{"compound": "LaY2N3", "space_group": "C2/m, no. 12", "system": "holes", "method": "r2SCAN + SOC", "remark": "The undoped crystal's own electrons and holes change the coefficient by 10 μV/K or more up to 10¹⁸ per cm³ at 600 K and up to 10¹⁹ at 900 K, and the second set's often at heavier doping and lower temperature too. Those values, of which some even have their sign reversed, hang on the gap, and on giving electrons and holes the same relaxation time. r2SCAN usually makes a gap too narrow. HSE06 gives these bands a gap of 1.04 eV", "Seebeck coefficient α for a doping density of 1e+18/cm³ at 900 K [μV/K]": -144, "Seebeck coefficient α for a doping density of 1e+19/cm³ at 900 K [μV/K]": 218, "Seebeck coefficient α for a doping density of 1e+20/cm³ at 900 K [μV/K]": 385, "Seebeck coefficient α for a doping density of 1e+21/cm³ at 900 K [μV/K]": 205}